Simulation summary

Fm-3m Cu(111) deposited on P6₃/mmc WSe₂(0001) was studied in r²SCAN+rVV10 with HSE06 band edges (remark: this method failed a lab check: a barrier's change between two metals on one substrate), where its Schottky barrier Φn equals 0.50 eV and its Schottky barrier Φp equals 0.92 eV.
the RhSn₂–6H-SiC(0001) interface was studied in r²SCAN with HSE06 band edges (remark: this method failed its lab check), where its Schottky barrier Φn equals 1.20 eV and its Schottky barrier Φp equals 1.71 eV.
Within r²SCAN with HSE06 band edges, the Zr₂Si–Si(001) interface, with Ge segregated at the interface (remark: this method failed its lab check) is found to have a Schottky barrier Φn of 0.38 eV and a Schottky barrier Φp of 0.74 eV.
Within r²SCAN+rVV10 with HSE06 band edges, the YF₃(001) (β-YF3 type)/Ag(111) interface is found to have a Schottky barrier Φn of 4.35 eV.
the Ru–BP(110) interface was studied in r²SCAN with HSE06 band edges (remark: this method failed a lab check: a barrier's change between two contacts on one III–V crystal; this method failed a lab check: a barrier's change between two nitrides or other such compounds on Si or Ge), where its Schottky barrier Φn equals 1.22 eV and its Schottky barrier Φp equals 0.724 eV.
Within r2SCAN, P_Si at the TiN(111)/Si(111) interface (2D concentration of 1.95×10¹⁴ atoms per cm²) (remark: an idealized interface; this method failed its lab check) is found to have a ΦBn of 0.08 eV and a p-type Schottky barrier height of 0.70 eV.
Fm-3m Pd(110) deposited on Pmc2₁ InGaN₂(100) [wurtzite (11-20)] was studied in r²SCAN+rVV10 with HSE06 band edges (remark: this method failed a lab check: a barrier's change between two metals on one substrate), where its Schottky barrier Φn equals 0.46 eV and its Schottky barrier Φp equals 1.14 eV.
Fm-3m Al(111) deposited on Pna2₁ BeSiN₂(100), coincidence cell 3 was studied in r²SCAN+rVV10 with HSE06 band edges (remark: this method failed a lab check: a barrier's change between two metals on one substrate), where its Schottky barrier Φn equals 3.07 eV and its Schottky barrier Φp equals 3.43 eV.